formula & symmetry & theory & electronic density of states at the Fermi level N(EF) [per eV per atom] \\
\hline
Zr4Co2AsP & Pm & r²SCAN & 0.65 \\
In₂Mg₂Ni₃ & R-3m, no. 166 & r²SCAN & 0.35 \\
CrFeAs4 & P2/m & r²SCAN & 0.36 \\
Cu₄Sr₃Zn₇ & C2/m, no. 12 & r²SCAN & 0.51 \\
Ag₆F₁₂Ir & R-3, no. 148 & r²SCAN & 0.39 \\
Ag₈AlGa₂ & C2/m, no. 12 & r²SCAN & 0.27 \\
AsPZr₂ & R3m, no. 160 & r²SCAN & 0.17 \\
Ba₄GaPd₃ & Pmm2, no. 25 & r²SCAN & 0.58 \\
GaLaSi & P3m1, no. 156 & r²SCAN & 0.24 \\
Fe₄IrRh₃ & Pmmm, no. 47 & r²SCAN & 0.82 \\
Te₂ZnZr & Amm2, no. 38 & r²SCAN & 0.13 \\
KO₈Os₂ & P-1, no. 2 & r2SCAN+rVV10 & 0.35 \\
AlIn₄Zr₅ & P4/mmm, no. 123 & r²SCAN & 0.58 \\
Au₂Y₃Zn & P4/mmm, no. 123 & r²SCAN & 0.57 \\
RuTaTi₄ & C2/m, no. 12 & r²SCAN & 1.07 \\
Sr2RhPdAl6 & R-3m & r²SCAN & 0.40 \\
Al₂Pd₂Sr₃ & Pbcm, no. 57 & r²SCAN & 0.60 \\
S₈Zr₅ & R-3m, no. 166 & r²SCAN & 0.36 \\
CuF₁₂Rb₂Zn₃ & P2₁/m, no. 11 & r²SCAN & 0.26 \\
CuFeZr₆ & I4/mmm, no. 139 & r²SCAN & 0.70 \\
Sc6NiRu & I4/mmm & r²SCAN & 0.68 \\
NiRu4P3 & P63mc & r²SCAN & 0.42 \\
HfNa₂O₆Re & I4/m, no. 87 & r²SCAN & 0.24 \\
Ga₂MgYZn₂ & P-3m1, no. 164 & r²SCAN & 0.27 \\
NiY₃Zn₂ & Pnma, no. 62 & r²SCAN & 0.62 \\
La₃MgPt₈ & R3m, no. 160 & r²SCAN & 0.43 \\
Ba₂Sn₄Sr₃ & P2₁/c, no. 14 & r²SCAN & 0.89 \\
BiIn₆Mg & C2/m, no. 12 & r²SCAN & 0.38 \\
Cr2IrAl2B2 & Cmmm & r²SCAN & 0.27 \\
Hf₃MnPt₁₂ & P4/mmm, no. 123 & r²SCAN & 0.43 \\
Mg₂PtSiSr & I4mm, no. 107 & r²SCAN & 0.35 \\
La₂Pd₃Sn₅ & Ibam, no. 72 & r²SCAN & 0.33 \\